Simulation summary

| Crystal | Symmetry | Method | Remark | Magnetic moment per formula unit [μB] |
|---|---|---|---|---|
| orthorhombic yttrium iron carbide YFeC₂ | Amm2, orthorhombic | DFT-r2SCAN | - | 0.00 |
| monoclinic potassium tantalum selenide KTaSe₃ | P2₁, monoclinic | DFT-r2SCAN | - | 0.00 |
| rhombohedral nickel platinum fluoride NiPtF₆ | R3̄, rhombohedral | TASK | - | 2.0 |
| rhombohedral cobalt lead sulfide Co₃Pb₂S₂ | R3̄m, rhombohedral | AM05 | another spin order may be lower | 0.80 |
| hexagonal V-Pd-Ga compound VPdGa | P6̄2m, hexagonal | LAK | another spin order may be lower | 1.91 |
| orthorhombic lead titanium oxide Pb₅Ti₂O₉ | Imm2, orthorhombic | r²SCAN+rVV10 | - | 0.00 |
| hexagonal lutetium hafnium tantalum boride LuHfTaB₆ | P6̄m2, hexagonal | DFT-r2SCAN | - | 0.00 |
| AgPO3 | I-4m2 | DFT-PBE | - | 0.00 |
| rhombohedral platinum zinc germanide PtZnGe | R3̄m, rhombohedral | DFT-PBEsol | - | 0.00 |
| orthorhombic lanthanum ferrite | - | revPBE | in its own antiferromagnetic order | 0.00 |
| orthorhombic Cd1 Cu2 S2 Si1 Te2 | Fmm2, orthorhombic | r²SCAN+rVV10 | - | 0.00 |
| monoclinic bismuth rhenium oxide Bi₅Re₂O₁₂ | C2/m, monoclinic | DFT-PBEsol | - | 0.00 |
| MnOsO4 | P21/c | r²SCAN+U | - | 3.08 |
| tetragonal magnesium zinc telluride Mg₃Zn₂Te₅ | I4̄m2, tetragonal | r²SCAN+rVV10 | - | 0.00 |
| Ce2In3Ge3 | P1 | DFT-r2SCAN | the magnetic order is undecided | 0.03 |
| monoclinic mercury titanate | C2/m, monoclinic | DFT-r2SCAN | - | 0.00 |
| monoclinic zirconium niobium oxide ZrNb₂O₇ | P2₁/c, monoclinic | r²SCAN+rVV10 | - | 0.00 |
| trigonal indium monoselenide | P3m1, trigonal | r²SCAN+rVV10 | - | 0.00 |
| hexagonal radium barium silver phosphide Ra₂BaAg₃P₃ | P6̄2m, hexagonal | r²SCAN+rVV10 | - | 0.00 |
| monoclinic silver thallium chromium chloride AgTl₂CrCl₆ | C2/m, monoclinic | DFT-PBEsol | other calculations of this phase find no net moment | 3.0 |
| SrUF6 | Fm-3m | r²SCAN+rVV10 | the magnetic order is undecided | 2.0 |
| LaBiCdO2F4 | I4mm | r²SCAN+rVV10 | - | 0.00 |
| trigonal magnesium manganese chloride MgMnCl₆ | P312, trigonal | DFT-PBEsol | another spin order may be lower | 3.00 |
| tetragonal V-Mn-Co compound V₃Mn₄Co | P4/mmm, tetragonal | DFT-r2SCAN | - | 5.4 |